DFT results

Fe4CoSi (P4/mmm) / r2SCAN / net magnetic moment μ: 0.00 μB per atom
Ga3Pd2Gd (P6/mmm), fixed GdPd2Al3 cell / r2SCAN / net magnetic moment μ: 1.21 μB per atom
Pd9Mn2Sb (P4/mmm) / r2SCAN / net magnetic moment μ: 0.80 μB per atom
InPtNa3 (P-6m2) / r2SCAN / net magnetic moment μ: 0.00 μB per atom
CrGaSe3 (Pnma) / r2SCAN / net magnetic moment μ: 0.00 μB per atom
Ga4ZrSc2 (Immm) / r2SCAN / net magnetic moment μ: 0.00 μB per atom
KNaUCl6 (Cm) / HSE06 / net magnetic moment μ: 0.22 μB per atom
La4NiCl5 (Immm) / r²SCAN+rVV10 / net magnetic moment μ: 0.14 μB per atom